Calculated properties

At the r²SCAN+rVV10 level, a-B:H (60 at.% B and 40 at.% H, 1.435 g/cc) (remark: a learned potential made the glass) shows a pressure of 2.7 GPa.
At the r²SCAN+rVV10 level, a-SiC:H (10 at.% Si, 55 at.% C and 35 at.% H, 2.283 g/cc) (remark: a learned potential made the glass; the glass is under strong stress) shows a pressure of 10.5 GPa.
According to r²SCAN+rVV10, a-SiB1.909N1.636 (2.821 g/cc) (remark: a learned potential made the glass) has a pressure of 5.4 GPa.